Calculated properties

- NaZn4As3 (space group R-3m, No. 166): DFT (r2SCAN) unit cell volume (hexagonal axes, 24 atoms) 485.8 Å³
- KLiBeH4 (space group P21/m): DFT (r2SCAN) unit cell volume (14 atoms) 156.7 Å³
- SnZrSe2Te2 (space group C2/m, No. 12): optB88-vdW unit cell volume 364.8 Å³, number of atoms in the cell 12, volume per atom 30.40 Å³
- TbB4 (terbium tetraboride) (space group P4/mbm, No. 127): LAK unit cell volume (Z = 4) 205.6 Å³
- Ga7PAs4Sb2 (space group R3m, No. 160): DFT (LDA) unit cell volume (hexagonal axes) 983.5 Å³, number of formula units Z 3
- YNbCo (space group Pnma): DFT (r2SCAN) unit cell volume 229.3 Å³, number of atoms in the cell 12, volume per atom 19.11 Å³
- B2 LaMg (space group Pm-3m, No. 221): vdW-DF2 unit cell volume 65.34 Å³, number of formula units Z 1
- Sr2SnSb2 (space group Immm, No. 71): DFT (PBEsol) unit cell volume (Z = 2) 315.7 Å³
- CsSnS3 (space group P-1, No. 2): DFT (PBEsol) unit cell volume (Z = 2) 311.7 Å³
- Mg2In2Se4S (space group P-3m1, No. 164): r2SCAN+rVV10 unit cell volume (9 atoms) 223.5 Å³
- ZrNbFe3Co (space group R3m): PET-OMat-S (machine-learned potential) (remark: not the ground state) unit cell volume (hexagonal axes, 18 atoms) 246.0 Å³
- YCoHfN3 (space group C2/m, No. 12): DFT (r2SCAN) unit cell volume 273.8 Å³, number of formula units Z 4, volume per atom 11.41 Å³
- V2O3F (space group C2, No. 5): r2SCAN+U unit cell volume 378.0 Å³, number of atoms in the cell 36
- HfSi4C5 (space group R3m, No. 160): PET-OMat-S (machine-learned potential) unit cell volume (hexagonal axes, Z = 3) 347.6 Å³, volume per atom 11.59 Å³
- alpha-hafnium metal: revPBE unit cell volume 45.66 Å³, number of atoms in the cell 2
- PbSb2O4 (space group C2/m, No. 12): r2SCAN+rVV10 unit cell volume 486.4 Å³, number of atoms in the cell 28
- cubic caesium lead chloride (space group Pm-3m, No. 221): PET-OMat-S (machine-learned potential) unit cell volume (Z = 1) 188.6 Å³
- SnBiPo (space group P4/nmm): DFT (r2SCAN) unit cell volume 204.5 Å³, number of atoms in the cell 6
- Rb2PbNiCl6 (space group Fm-3m, No. 225): r2SCAN+U+rVV10 unit cell volume 1121 Å³, number of formula units Z 4
- Pb5ZnSe2Te4 (space group P3m1, No. 156): r2SCAN0 unit cell volume (12 atoms) 480.0 Å³
- KCdZnBr5 (space group C2/c, No. 15): r2SCAN+rVV10 unit cell volume (32 atoms) 986.9 Å³
- CdHgZn2S4 (space group Fmm2, No. 42): Stillinger-Weber (force field) unit cell volume 711.4 Å³, number of formula units Z 4
- Be4Se3O (space group Amm2, No. 38): DFT (r2SCAN) unit cell volume 238.4 Å³, number of formula units Z 2
- Sc2Pb (space group P63/mmc, No. 194): DFT (r2SCAN) unit cell volume (6 atoms) 141.2 Å³
- SiBr4 (silicon(IV) bromide) (space group P21/c, No. 14): rev-vdW-DF2 unit cell volume (20 atoms) 654.2 Å³, volume per atom 32.71 Å³
- TiNbAs (space group P4/nmm, No. 129): optB88-vdW unit cell volume (Z = 2) 100.6 Å³, volume per atom 16.76 Å³
- NaTaBr6 (space group C2/m, No. 12): PET-OMat-S+D3(BJ) (machine-learned potential) unit cell volume 494.4 Å³, number of formula units Z 2
- RaCdSiTe4 (space group I-4, No. 82): HSE06+D3 unit cell volume (Z = 2) 486.9 Å³
- MgScCo3Ni (space group R3m, No. 160): DFT (r2SCAN) unit cell volume (hexagonal axes, 18 atoms) 240.0 Å³
- IrPdSi2 (space group Pmc21, No. 26): MACE-MPA-0 (machine-learned potential) unit cell volume 117.6 Å³, number of formula units Z 2
- KO3Cl phase I: MACE-MPA-0 (machine-learned potential) unit cell volume (Z = 2) 191.4 Å³
- MgLa2HfO6 (space group C2/m): DFT (r2SCAN) unit cell volume (Z = 2) 262.1 Å³